Calculated properties

Ba3W2O9 (R-3m) (at 6 GPa) was studied in DSH, where its computed band gap equals 5.09 eV. Ga4Al2O9 (P-3c1) (at T = 600 K) was studied in r2SCAN, where its frequency below which heat is carried (50%) equals 96 cm-1 and its frequency below which heat is carried (90%) equals 200 cm-1. Within MS-PBEl, KGaSe2 (I4/mcm) is found to have a hole mass (harmonic mean over directions) of 0.827 m_e. LiNO3 (lithium nitrate) (R-3c) (+1.5% uniaxial deformation along [1-100]) was studied in WC (remark: doubtful), where its hole mass (harmonic mean over directions) equals 3.521 m_e. Within r2SCAN+rVV10, Rb3Ba2UTe6 (C2/m) is found to have an electrons per atom (filled shells, Rb 4p) of 6.0, a band centre from the valence band top (filled shells, Rb 4p) of -10.73 eV, an electrons per atom (filled shells, Ba 5p) of 6.0, a band centre from the valence band top (filled shells, Ba 5p) of -12.52 eV, an electrons per atom (filled shells, U 6d) of 2.6 and an electrons per atom (filled shells, U 5f) of 2.9. Zn3Te2Se (Cc) was studied in GW (G₀W₀@r2SCAN), where its computed least direct gap equals 2.49 eV, its quasiparticle weight at valence top equals 0.78, its quasiparticle weight at conduction bottom equals 0.80, its computed band gap with spin-orbit coupling equals 2.28 eV and its computed least direct gap with spin-orbit coupling equals 2.28 eV. The (100) face of MgZn2SSe2 (I-4m2) (7.9 Å thick) was studied in PBEsol, where its surface electron affinity equals 3.74 eV. a crystalline TaTi electrode on a-ZrO2, with 7 interfacial O atoms per nm² was studied in r2SCAN (remark: a learned potential made the glass; this method failed its lab check), where its effective work function equals 3.678 eV. Within r2SCAN, Ba6Rh5O15 (R32) is found to have a bulk over shear modulus of 2.07, a longitudinal sound speed of 4.78 km/s, a transverse sound speed of 2.59 km/s, a mean sound speed of 2.89 km/s, a Debye temperature of 348 K and a minimum lattice thermal conductivity of 0.91 W/(m K). FeNi3Ga2 (P-3m1) was studied in r2SCAN, where its states at the Fermi level equals 0.60 per eV per atom. Within G0W0+BSE, Mg2Ge3O8 (C2/m) is found to have a refractive index at 589 nm with excitons of 1.810. Within r2SCAN, the (122) face of Mo3Mn3B4 (Amm2) is found to have a surface energy of 2.87 J/m2. pyrochlore Lu2V2O7 was studied in r2SCAN+U, where its effective density of valence states at 300 K equals 1.5e+21 per cm³, its distance to the next valence band of its spin equals 0.00 eV and its distance to the valence top of the other spin equals 1.12 eV. Within r2SCAN+rVV10, Rb3Tm3ThTe8 (R-3m) is found to have a volume of 38.3 Å³/atom. Within r2SCAN, Sr4OSe3 (P4/mmm) is found to have a lowest optical phonon at the zone centre (negative if imaginary) of -133.8 cm⁻¹, a mean electronic relative permittivity of 4.522, a long-wavelength refractive index (mean over directions) of 2.127 and a birefringence (extraordinary less ordinary index) of -0.013. KHgF3 (Pm-3m) was studied in r2SCAN, where its shear modulus equals 13.6 GPa, its Young's modulus equals 38.0 GPa, its Poisson ratio equals 0.39, its density equals 5.34 g/cm³, its hydrostatic bulk modulus equals 60.2 GPa and its universal anisotropy index equals 3.5. Within r2SCAN, YMgSe2 (R3m) is found to have a resistivity times mean free path along worst axis of 628 ×10⁻¹⁶ Ω m² and a spin polarisation of current of 22 %. Ce2OsN3 (Immm) was studied in r2SCAN, where its nearest neighbours (Os–N) equals 1.90 Å and its nearest neighbours (Ce–N) equals 2.30 Å. Within HSE06 + SOC, electron carriers in KCu3Se2 (C2/m) is found to have a Seebeck coefficient at 300 K (doping 1e+18 per cm³) of -301 μV/K, a Seebeck coefficient at 300 K (doping 1e+19 per cm³) of -128 μV/K and a Seebeck coefficient at 300 K (doping 1e+20 per cm³) of -38 μV/K. The H-F pair (H(i)–F(O)) in InGaZnO4 (IGZO) (P2/m) (alloy with ordered site occupancy) was studied in HSE06, where its net spin moment (charge +2) equals 0 μB. MnRhSe2 (Pmm2) was studied in r2SCAN+rVV10, where its electrons per atom (filled shells, Mn 3d) equals 5.5, its band centre from the Fermi level (filled shells, Mn 3d) equals -2.86 eV, its electrons per atom (filled shells, Rh 4d) equals 8.2, its band centre from the Fermi level (filled shells, Rh 4d) equals -2.80 eV, its electrons per atom (filled shells, Se 4p) equals 4.4 and its band centre from the Fermi level (filled shells, Se 4p) equals -4.03 eV. Within r2SCAN+rVV10 with HSE06 band edges, Sb on Te's site in AgAlTe2 (I-42d) (in the growth that favours it most) is found to have a formation energy with Fermi level in mid gap of 0.62 eV. La10Sn3Bi3 (P-62m) was studied in r2SCAN (remark: metallic, and in good metals electrons carry most of the heat), where its bulk over shear modulus equals 1.76, its longitudinal sound speed equals 3.48 km/s, its transverse sound speed equals 1.98 km/s, its mean sound speed equals 2.20 km/s, its Debye temperature equals 200 K and its minimum lattice thermal conductivity equals 0.39 W/(m K). Within r2SCAN+rVV10, LaI2F (P6_3/mmc) is found to have an elastic constant (C11) of 79.2 GPa, an elastic constant (C12) of 33.0 GPa, an elastic constant (C13) of 8.2 GPa, an elastic constant (C33) of 27.1 GPa and an elastic constant (C44) of 7.0 GPa. Mn(SO4)2·2H2O (P-1) was studied in r2SCAN+U+rVV10, where its site moments (Mn) equals 2.61 μB. The (0001) face of SnS2 (tin disulfide) (R-3m) (outermost layer S, subsurface Sn, from the bulk band edges) was studied in r2SCAN+rVV10, where its surface electron affinity equals 5.28 eV. Measurements on SnS2 (P-3m1) find a surface electron affinity of 4.2 eV. Within r2SCAN, ScAsO3 (C2/c) (at T = 300 K) is found to have a cubic forces at classical thermal displacements percent of harmonic of 14, a four phonon percent of heat carrying phonons scattering of 4 and a tunnelling percent of conductivity of 6. Within r2SCAN, Mg2Pd3In2 (R-3m) is found to have a mean Bader basin volume (Mg) of 7.0 Å³, a mean Bader basin volume (Pd) of 25.6 Å³ and a mean Bader basin volume (In) of 19.4 Å³. The (110) face of zircon-type thulium vanadate (outermost layer 2 O, subsurface TmV, from the bulk band edges) was studied in HSE06 (remark: 4f levels left out), where its surface electron affinity equals 4.56 eV. AlTe (aluminum monotelluride) (P6_3/mmc) was studied in r2SCAN+rVV10, where its mean phonon frequency (Al) equals 268 cm-1 and its mean phonon frequency (Te) equals 102 cm-1. Ba3Au2Zn3 (Cmcm) was studied in r2SCAN, where its width of hyperbolic range equals 0.00 eV and its mean interband ε2 from 800 to 2500 nm equals 40. Within HSE06, ordered In0.2Ga0.8As0.6P0.4 (R3m) is found to have a computed band gap of 1.04 eV.